Computed values

With Boltzmann equation in r2SCAN+rVV10, with Hg's mass set to 112.4, we obtain for rhombohedral InHgAsSe in R3m (temperature: 300, grain: 20, mass of: Hg, mass: 112.4) (remark: without scattering by electrons) a lattice thermal conductivity along b at 300 K by the Boltzmann equation in r2SCAN, with one element's mass changed of 1.89 W/(m K), a lattice thermal conductivity along c at 300 K by the Boltzmann equation in r2SCAN, with one element's mass changed of 1.43 W/(m K) and a mean lattice thermal conductivity in grains of 20 nm at 300 K by the Boltzmann equation in r2SCAN, with one element's mass changed of 0.97 W/(m K).